{"compound": "BiCsS2", "space_group": "R-3m, no. 166", "method": "BLYP", "unit-cell volume (hexagonal axes) [Å³]": 399.6, "number of atoms in the cell": 12, "volume per atom [Å³]": 33.30}
{"compound": "In2GaBN4", "space_group": "Pm, no. 6", "method": "PET-OMat-S (machine-learned potential)", "unit cell volume (8 atoms) [Å³]": 96.36, "volume per atom [Å³]": 12.04}
{"compound": "Zr2SeS", "space_group": "Imm2", "method": "PET-MAD-S 1.6 (machine-learned potential)", "unit cell volume [Å³]": 153.6, "number of formula units Z": 2, "volume per atom [Å³]": 19.20}
{"compound": "Sn2BaAsN", "space_group": "P-1, no. 2", "method": "r2SCAN meta-GGA", "unit-cell volume (10 atoms) [Å³]": 269.5}
{"compound": "Na3CoCr3Se8", "space_group": "R-3m", "method": "r2SCAN meta-GGA", "volume of the conventional unit cell (hexagonal axes, Z = 3) [Å³]": 960.3}
{"compound": "Mo2ZnO7", "space_group": "R-3, no. 148", "method": "r2SCAN meta-GGA", "cell volume (hexagonal axes) [Å³]": 551.4, "number of formula units Z": 3, "volume per atom [Å³]": 18.38}
{"compound": "NbTiZrN3", "space_group": "I4mm, no. 107", "method": "HSE06 hybrid DFT", "unit cell volume (12 atoms) [Å³]": 128.3}
{"compound": "Sn3GeO8", "space_group": "Pmmm, no. 47", "method": "rev-vdW-DF2", "conventional cell volume [Å³]": 144.2, "number of formula units Z": 1}
{"compound": "Sr3PbO", "space_group": "P63/mmc", "method": "r2SCAN meta-GGA", "volume of the conventional unit cell (10 atoms) [Å³]": 284.3}
{"compound": "CdLi2Cl2Br2", "space_group": "Cmmm, no. 65", "method": "PBE0", "volume of the conventional unit cell [Å³]": 321.4, "number of formula units Z": 2, "volume per atom [Å³]": 22.96}
{"compound": "PdTa", "space_group": "P4/nmm, no. 129", "method": "r2SCAN meta-GGA", "volume of the conventional unit cell [Å³]": 65.57, "number of formula units Z": 2, "volume per atom [Å³]": 16.39}
{"compound": "TaBiSr2O6", "space_group": "Amm2, no. 38", "method": "DFT (PBEsol)", "volume of the unit cell (Z = 2) [Å³]": 461.1}
{"compound": "La2Ir3CuIn4", "space_group": "P-4m2", "method": "optPBE-vdW", "volume of the conventional unit cell [Å³]": 225.8, "number of atoms in the cell": 10}
{"compound": "Sn4GeTe5", "space_group": "R-3m, no. 166", "method": "GAM", "cell volume (hexagonal axes) [Å³]": 1050, "number of formula units Z": 3}
{"compound": "germanium(II) sulfide", "space_group": "F-43m, no. 216", "method": "DFT-LDA", "volume of the unit cell [Å³]": 207.5, "number of formula units Z": 4}
{"compound": "CuAl2-type NiTa2", "method": "DFT (PBEsol)", "volume of the conventional unit cell [Å³]": 182.5, "number of formula units Z": 4}
{"compound": "TeSe", "space_group": "P4/nmm, no. 129", "method": "r2SCAN meta-GGA", "conventional cell volume (Z = 2) [Å³]": 128.8}
{"compound": "NiSr2H6", "space_group": "I4/mmm, no. 139", "method": "r2SCAN meta-GGA", "volume of the conventional unit cell [Å³]": 194.2, "number of atoms in the cell": 18}
{"compound": "ordered K1.5Li0.5CuAs", "space_group": "C2/m, no. 12", "method": "HSE06 hybrid DFT", "unit cell volume [Å³]": 419.0, "number of atoms in the cell": 16}
{"compound": "LaTaOs4Ge3", "space_group": "I4mm", "method": "r2SCAN meta-GGA", "cell volume (18 atoms) [Å³]": 307.8}
{"compound": "SnGe4SeTe4", "space_group": "Cm", "method": "PET-OMAD-S (machine-learned potential)", "unit-cell volume (20 atoms) [Å³]": 524.9}
{"compound": "Al7AgCa2", "space_group": "P4mm, no. 99", "method": "DFT (PBEsol)", "volume of the conventional unit cell [Å³]": 202.8, "number of atoms in the cell": 10}
{"compound": "Ga(IO3)3", "space_group": "P63", "method": "r2SCAN+rVV10", "unit-cell volume [Å³]": 359.6, "number of formula units Z": 2}
{"compound": "Be9Cu8Sc2", "space_group": "R-3m, no. 166", "method": "r2SCAN meta-GGA", "unit cell volume (hexagonal axes) [Å³]": 620.2, "number of atoms in the cell": 57}
{"compound": "PtTa2S6", "space_group": "C2/m, no. 12", "method": "r2SCAN+rVV10", "cell volume [Å³]": 350.6, "number of atoms in the cell": 18, "volume per atom [Å³]": 19.48}
{"compound": "C16H26FeSe2Si2", "space_group": "P-1", "method": "r2SCAN+rVV10", "cell volume V (47 atoms) [Å³]": 473.3, "volume per atom [Å³]": 10.07}
{"compound": "KSnH3", "space_group": "P21/m", "method": "r2SCAN meta-GGA", "unit cell volume [Å³]": 191.4, "number of atoms in the cell": 10}
{"compound": "ordered In0.8Al0.2As0.2Sb0.8", "space_group": "R3m, no. 160", "method": "SOGGA", "volume of the unit cell (hexagonal axes) [Å³]": 956.6, "number of atoms in the cell": 30}
{"compound": "Bi3Sn2Sc", "space_group": "P-3m1, no. 164", "method": "r2SCAN+rVV10", "volume of the conventional unit cell [Å³]": 179.7, "number of atoms in the cell": 6, "volume per atom [Å³]": 29.95}
{"compound": "ordered Mg0.8Zn0.1Cd0.1O", "space_group": "C2/m, no. 12", "method": "MACE-MPA-0 (machine-learned potential)", "unit cell volume [Å³]": 405.3, "number of atoms in the cell": 40}
{"compound": "AlNdGe", "space_group": "I41md, no. 109", "method": "DFT (PBE)", "volume of the conventional unit cell (Z = 4) [Å³]": 274.6, "volume per atom [Å³]": 22.89}
{"compound": "ScCuEuS3", "space_group": "Cmcm, no. 63", "method": "r2SCAN meta-GGA", "conventional cell volume (24 atoms) [Å³]": 468.2, "volume per atom [Å³]": 19.51}